DFT results

triclinic TiTaSbO6 (P-1) / r²SCAN / Bader partial charge averaged over Ti sites 2.37 e / Bader partial charge averaged over Ta sites 3.03 e / Bader partial charge averaged over Sb sites 2.04 e / Bader partial charge averaged over O sites -1.24 e
hexagonal LaNi3Zn2 (P6/mmm) / r²SCAN / La 5d PDOS at E_F (states/eV/La atom) 0.56 / La 4f PDOS at E_F (states/eV/La atom) 0.10 / Ni 3d PDOS at E_F (states/eV/Ni atom) 0.39 / Zn 3d PDOS at E_F (states/eV/Zn atom) 0.013
tetragonal ZnPd5Al4 (P4/mmm), at the lattice parameters of MgPd5Al4 / r²SCAN / ρ(300 K) 10.0 μΩ cm
monoclinic MgCdAgInS4 (Cm), shear strain of +1.8% between the [001] and [010] directions / HSE06 / calculated band gap 1.56 eV
hexagonal YInS2 (P6_3/mmc) / MACE-MPA-0 (machine-learned potential) / lowest optical phonon frequency at Γ (imaginary shown as negative) 27.28 cm^-1
monoclinic Sr4AmTi5O15 (C2/m) / r2SCAN+U / worst-axis resistivity scaling figure of merit ρ_0 × λ 133 ×10⁻¹⁶ Ω m² / transport spin polarization 70 %
HfMn3P2 (C2/m) / r²SCAN / modulus of the Hf atomic spin moment with SO coupling 0.09 μB / total spin mag. moment incl. SO coupling 3.10 μB per formula unit
NaPrSe2 (R-3m) / r2SCAN+rVV10 (remark: 4f levels left out) / E_hull 0.0 meV atom⁻¹ / theoretical density 4.89 g cm⁻³
rhombohedral LaAgTeSe (R-3m) / r2SCAN+rVV10 / energy separation ΔE to the next valence band 0.00 eV
tetragonal GaAlSb2 (I-42d), Fe_{Ga} center / r2SCAN+rVV10 with HSE06 band edges / zero-phonon line for electron capture in charge state 0 0.91 eV / Franck–Condon relaxation energy on electron trapping by the 0 charge state 0.07 eV / E_em (radiative e⁻ capture, initial charge 0) 0.85 eV / 300 K emission peak width (FWHM) for capture of a CBM electron by the 0 charge state 0.14 eV
amorphous Sn0.6Ga0.31W0.09O1.94 / r2SCAN+rVV10 (remark: a learned potential made the glass) / c_v (harmonic, 100 K) 0.161 J g⁻¹ K⁻¹ / c_v (harmonic, 150 K) 0.241 J g⁻¹ K⁻¹ / c_v (harmonic, 200 K) 0.304 J g⁻¹ K⁻¹ / c_v (harmonic, 250 K) 0.352 J g⁻¹ K⁻¹ / c_v (harmonic, 300 K) 0.388 J g⁻¹ K⁻¹ / c_v (harmonic, 400 K) 0.434 J g⁻¹ K⁻¹
rhombohedral ZnPb3Te4 (R3m) / LDA (remark: without LO-TO splitting) / highest optical phonon frequency at Γ 198 cm^-1
orthorhombic Mg2GaSi (Amm2), -0.75% uniaxial strain parallel to [100] / LDA / average volume per atom 18.4 Å3/atom
rhombohedral Ba2ScWO6 (R-3m) / HSE06 / calculated band gap 0.60 eV
InAlO3 (R-3) / HSE06 / calculated minimum direct band gap 4.61 eV / theoretical density 6.03 g cm⁻³ / energy relative to competing phases 63 meV atom⁻¹
orthorhombic LaTh3N4 (Cmmm) / r²SCAN / theoretical density 10.53 g cm⁻³ / energy relative to competing phases 8 meV atom⁻¹ / atomisation energy per atom 6.82 eV/atom / total DOS at the Fermi energy 0.38 per eV per atom
trigonal HfCu2P2 (P-3m1), (10-11)-oriented surface, Cu termination above P / r²SCAN / perpendicular relaxation of the outermost copper atoms away from the slab's central plane -0.56 Å
diamond-cubic Ge (Fd-3m), C on Ge's site next to S on Ge's site / HSE06 / binding energy of the complex for (C_{Ge}-S_{Ge})[+1] from C_{Ge}[0] + S_{Ge}[+1] (isolated defects minus complex) 0.57 eV / binding energy of the complex for (C_{Ge}-S_{Ge})[0] from C_{Ge}[0] + S_{Ge}[0] (isolated defects minus complex) 0.76 eV
rhombohedral KSc4SbAs2Te2 (R-3m) / r²SCAN / average volume per atom 25.8 Å3/atom
orthorhombic YGe(010) on top of monoclinic Te2O5(001) / r2SCAN+rVV10 / shortest interfacial contact distance 2.11 Å / interface dipole Δ -2.72 eV
AlxGa1−xN (x = 0.0625)–InxAl1−xN (x = 0.375) heterointerface, strained to ZnO (0001) / HSE06 with spin–orbit coupling / conduction-band edge of In0.375Al0.625N above that of Al0.0625Ga0.9375N -0.338 eV / calculated E_g(Al0.0625Ga0.9375N) 3.14 eV / calculated E_g(In0.375Al0.625N) 2.84 eV
tetragonal MgIrIn (P4_2/mmc) / r²SCAN / R at λ = 450 nm 30 % / R at λ = 550 nm 39 % / R at λ = 633 nm 51 % / R at λ = 650 nm 52 %
rhombohedral CaAl6(SO4)4(OH)12 (R-3m) / r2SCAN and r2SCAN+rVV10 / ε_s 6.5
layered perovskite Rb2MgF4, electron carriers / HSE06 with spin–orbit coupling / thermoelectric power (TEP) at 300 K with doping of 1e+18 per cubic centimetre -406 uV/K / thermoelectric power (TEP) at 300 K with doping of 1e+19 per cubic centimetre -215 uV/K / thermoelectric power (TEP) at 300 K with doping of 1e+20 per cubic centimetre -69 uV/K
cubic TiN(100) on top of cubic BaSnO3(100) / r2SCAN+rVV10 (remark: this method failed a lab check: work of separation) / work of separation 2.72 J/m^2
La5CuZn4 (P4/mmm) / r²SCAN (remark: metallic, and in good metals electrons carry most of the heat) / bulk-to-shear modulus ratio 2.03 / longitudinal wave speed c_L 3.59 km/s / speed of sound (transverse waves) 1.96 km/s / average sound velocity 2.18 km/s / Debye characteristic temperature 219 K / minimum lattice thermal conductivity κ_min 0.48 W m⁻¹ K⁻¹
HgInPSe (R3m), holes / r2SCAN with spin–orbit coupling (remark: The undoped crystal's own electrons and holes change the coefficient by 10 μV/K or more up to 10¹⁸ per cm³ at 300 K, up to 10¹⁹ at 600 K and up to 10¹⁹ at 900 K, and the second set's often at heavier doping and lower temperature too. Those values, of which some even have their sign reversed, hang on the gap, and on giving electrons and holes the same relaxation time. r2SCAN usually makes a gap too narrow. HSE06 gives these bands a gap of 0.55 eV) / maximum power factor per unit relaxation time (PF/τ) for Seebeck magnitudes ≥ 100 μV/K at 300 K 7.2 ×10¹⁰ W/(m K² s) / maximum power factor per unit relaxation time (PF/τ) for Seebeck magnitudes ≥ 100 μV/K at 600 K 26 ×10¹⁰ W/(m K² s)
monoclinic Rb2K2PuO6 (C2/m) / r²SCAN / calculated lowest direct energy gap with spin–orbit effects 0.47 eV
monoclinic Ca4HgBr8 (C2/m) / r2SCAN+rVV10 / electron effective mass m* 1.10 m_0
tetragonal Ta2WTi (P4/mmm) / EAM (force field) / c44 103.6 GPa / highest Γ-point phonon frequency of the simulation cell 242.1 cm^-1 / ν (Hill average) 0.323 / polycrystalline longitudinal elastic wave velocity v_l 4.453 km/s / polycrystalline transverse sound velocity 2.276 km/s / elastic Debye temperature θ_D 293.9 K
AuCrGeS3 (Cmcm) / r²SCAN / E_hull 96 meV atom⁻¹ / atomisation energy per atom 3.78 eV/atom / theoretical density 6.03 g cm⁻³ / E_form (SOC) -0.505 eV/atom
SrCaO2 (R-3m) / r2SCAN+rVV10 / bulk elastic modulus 107 GPa